First-principles data

1. ordered In$_{0.25}$Ga$_{0.75}$BO$_3$ (R32, rhombohedral): r2SCAN+rVV10 CB to CB+1 separation ΔE at the CBM k-point 3.75 eV, smallest energy separation to the next band among states near the valence band maximum 0.11 eV, hole effective mass in the lightest direction 3.89 m_0, hole effective mass in the heaviest direction 15.79 m_0, energy separation between the VBM and the opposite-spin valence band edge 0.00 eV, separation ΔE between the top valence band and the next lower band at the hole band edge 0.32 eV